* RuO₂(101) deposited on BaWO₄(101): r²SCAN+rVV10 (remark: this method failed a lab check: work of separation) work per unit area to separate the interface into two free surfaces 0.71 J/m²
* Cr(110) deposited on Ti-terminated CaTiO₃(010): r²SCAN+rVV10 (remark: this method failed a lab check: a work of adhesion's change between two substrates) reversible work per unit area to separate the interface into two free surfaces 2.03 J/m², work of adhesion (limited to the metal's work of cohesion) 2.03 J/m², Young's contact angle 111 °
* Ga(010) deposited on bixbyite-type In₂O₃(110): r²SCAN+rVV10 (remark: this method failed its lab check) reversible work per unit area to separate the interface into two free surfaces 1.66 J/m², work of adhesion (limited to the metal's work of cohesion) 1.66 J/m², Young's contact angle 75 °
* BaPd(010) deposited on Mg₄Nb₂O₉(0001): r²SCAN+rVV10 (remark: this method failed a lab check: work of separation) work per unit area to separate the interface into two free surfaces 1.24 J/m²
* R-3m PdCoO2(01-12) on P-4m2 AlInAs2(100) [zincblende (110)]: r²SCAN+rVV10 (remark: this method failed a lab check: work of separation) work per unit area to separate the interface into two free surfaces 1.84 J/m²
* hexagonal MoTe₂(0001) deposited on KPrO₂(0001): r²SCAN+rVV10 work per unit area to separate the interface into two free surfaces 0.29 J/m², smallest cross-interface atomic separation 3.71 Å, interfacial dipole shift 2.39 eV
* Pt(111) deposited on SrSb₂O₆(10-11): r²SCAN+rVV10 (remark: this method failed a lab check: work of separation) work per unit area to separate the interface into two free surfaces 1.45 J/m²
* Nb₃Si(100) deposited on YbIn(100): r²SCAN+rVV10 work per unit area to separate the interface into two free surfaces 2.89 J/m², smallest cross-interface atomic separation 2.72 Å, contact potential difference Φ(Nb₃Si) − Φ(YbIn) -0.503 eV
* P63mc BeO(10-10) on P-3m1 CaMg2N2(10-11): r²SCAN+rVV10 work per unit area to separate the interface into two free surfaces 0.896 J/m², smallest cross-interface atomic separation 1.60 Å, interfacial dipole shift 0.740 eV
* SrY₂O₄(001) deposited on Ge(111): r²SCAN+rVV10 work per unit area to separate the interface into two free surfaces 1.34 J/m², smallest cross-interface atomic separation 1.85 Å, interfacial dipole shift -1.39 eV
* I-42d CuGaTe2(110) on F-43m ZnTe(110): r²SCAN+rVV10 work per unit area to separate the interface into two free surfaces 0.902 J/m², smallest cross-interface atomic separation 2.55 Å, interfacial dipole shift 0.0417 eV
* Fm-3m Al(111) on Pm-3m PdCu3(111): r²SCAN+rVV10 work per unit area to separate the interface into two free surfaces 3.37 J/m², smallest cross-interface atomic separation 2.37 Å, contact potential difference Φ(Al) − Φ(PdCu₃) -0.723 eV
* Cr(100) deposited on MnPt(001): r²SCAN+rVV10 work per unit area to separate the interface into two free surfaces 4.80 J/m², smallest cross-interface atomic separation 2.70 Å, contact potential difference Φ(Cr) − Φ(MnPt) -1.35 eV
* NbRu(111) deposited on CuTe(001): r²SCAN+rVV10 work per unit area to separate the interface into two free surfaces 2.40 J/m², smallest cross-interface atomic separation 2.56 Å, contact potential difference Φ(NbRu) − Φ(CuTe) -0.23 eV
* V(100) deposited on cubic TaN(100): r²SCAN+rVV10 work per unit area to separate the interface into two free surfaces 5.57 J/m², smallest cross-interface atomic separation 1.92 Å, contact potential difference Φ(V) − Φ(TaN) 0.640 eV
* Cu₂HgSiSe₄(110) deposited on t-ZrO₂(101): r²SCAN+rVV10 work per unit area to separate the interface into two free surfaces 0.366 J/m², smallest cross-interface atomic separation 1.99 Å, interfacial dipole shift 0.0346 eV